Computed values

With r2SCAN+rVV10, we obtain for MgSO₃·5H₂O (P1, No. 1) a mean atomic volume of 9 Å³/atom.
Calculations on platinum sulfide (PtS₂) (Pnma, No. 62) with DFT (r2SCAN) yield a minimum Pt–S interatomic distance of 2.38 Å.
With r2SCAN+rVV10 with HSE06 band edges, we obtain for Fm-3m Ir(100) on R-3m MgCN2(01-12) (remark: this method failed a lab check: a barrier's change between two metals on one substrate) an n-type Schottky barrier of 2.63 eV and a p-type Schottky barrier of 2.39 eV.
With r2SCAN with HSE06 band edges, we obtain for substitutional magnesium on the erbium site (Mg(Er)) in Cl1 Er1 Mo1 O4 (C2/m, No. 12) (remark: 4f levels left out) a (0/+) charge transition level above the VBM of 0.29 eV, a (0/+) charge transition level below the CBM of 3.47 eV, a (-/0) charge transition level above the VBM of 1.08 eV and a (-/0) charge transition level below the CBM of 2.68 eV.
Calculations on holes in GaF2 (C2/c) with HSE06 with spin–orbit coupling yield a Seebeck coefficient α for a doping density of 1e+18/cm³ at room temperature of 601 uV/K, a Seebeck coefficient α for a doping density of 1e+19/cm³ at room temperature of 403 uV/K, a Seebeck coefficient α for a doping density of 1e+20/cm³ at room temperature of 214 uV/K and a Seebeck coefficient α for a doping density of 1e+21/cm³ at room temperature of 58 uV/K.
With DFT (LDA), we obtain for As1 B4 P1 Sb2 (R3m, No. 160) a computed minimum vertical band gap of 1.143 eV.
With r2SCAN+rVV10, we obtain for barium aluminum arsenide (BaAlAs₂) (Immm, No. 71) a mean Bader atomic volume of barium of 26.3 Å3, a mean Bader atomic volume of aluminum of 8.4 Å3 and a mean Bader atomic volume of arsenic of 35.9 Å3.
Calculations on the (11-20) surface of Zr2PbC (P63/mmc) (6.7 Å film) with hybrid DFT (HSE06) (remark: doubtful: it includes the strain energy of another functional's geometry) yield a surface formation energy of 1.9 J/m².
With DFT (r2SCAN), we obtain for copper palladium selenide (CuPdSe) (C2/m, No. 12) an ε′(633 nm) of 0.99 and an Im(ε) at 633 nm of 12.
With SevenNet-0 (machine-learned potential), we obtain for Mg₂CdAu₃Zn₂ intermetallic (Immm, No. 71) a K_0 of 71 GPa.
With DFT (r2SCAN), we obtain for calcium gallium nitride (Ca₅Ga₂N₄) (Cmce, No. 64) a second-order elastic constant C11 of 151 GPa, a second-order elastic constant C12 of 40.9 GPa, a second-order elastic constant C13 of 37.7 GPa, a second-order elastic constant C22 of 146 GPa, a second-order elastic constant C23 of 40.1 GPa and a second-order elastic constant C33 of 139 GPa.
Calculations on Cs2TlUCl8 (P2/m) with r2SCAN+U yield a N_v at room temperature of 3.2e+20 cm^-3, an energy offset ΔE to the next same-spin valence band of 0.14 eV and an E_VBM − E_VBM(opposite spin) of 0.01 eV.
With PBEsol+DMFT, we obtain for Cl4 K1 O2 Rb1 Ru1 (I4̄m2, No. 119) a largest screened d-shell local moment in the paramagnetic phase of 0.189 Bohr magnetons and a maximum instantaneous local moment of a d shell of 1.544 Bohr magnetons.
Calculations on Zn2InSbO6 (R3) with DFT (r2SCAN) yield a shear modulus of 73.7 GPa, a Young's modulus (Y) of 195 GPa, a transverse contraction ratio of 0.32, a density ρ of 6.79 g/cm³, a bulk modulus of elasticity of 182 GPa and a universal anisotropy factor A_U of 0.14.
Calculations on C₁₂H₁₃N₃O (P1̄, No. 2) with r2SCAN+rVV10 yield a splitting of the top two valence bands of 0.05 eV.
Calculations on a defect pair of substitutional nitrogen on the oxygen site and silicon on the hafnium site (N(O)–Si(Hf)) in zircon-type HfSiO₄ with hybrid DFT (HSE06) (remark: N_O–Si_Hf(+5) may not be converged; N_O(+5) may not be converged; the host may rearrange around N_O(+5); the host may rearrange around Si_Hf(+2)) yield an association energy for E_F at the VBM (positive if bound) of 2.34 eV.